{"formula": "K3LaGe2O7", "sg": "P6_3/mmc, #194", "xc": "r2SCAN", "valence-band separation E_v1 − E_v2 [eV]": 0.00}
{"formula": "pyromorphite (lead chlorophosphate)", "xc": "r2SCAN", "valence-band separation E_v1 − E_v2 [eV]": 0.00}
{"formula": "NaAgTc2O8", "sg": "P-3m1, #164", "xc": "r2SCAN", "valence-band separation E_v1 − E_v2 [eV]": 0.00}
{"formula": "X2-Sc2SiO5", "sg": "C2/c", "xc": "r2SCAN", "valence-band separation E_v1 − E_v2 [eV]": 0.06}
{"formula": "Ba2GeSe4", "sg": "Ama2, #40", "xc": "r2SCAN+rVV10", "valence-band separation E_v1 − E_v2 [eV]": 0.00}
{"formula": "MgAl2TeSe3", "sg": "P1, #1", "xc": "r2SCAN+rVV10", "valence-band separation E_v1 − E_v2 [eV]": 0.35}
{"formula": "Sr2AcBiO6", "sg": "P21/c", "xc": "r2SCAN", "valence-band separation E_v1 − E_v2 [eV]": 0.00}
{"formula": "CsTl2PbBr5", "sg": "Immm, #71", "xc": "r2SCAN+rVV10", "valence-band separation E_v1 − E_v2 [eV]": 0.89}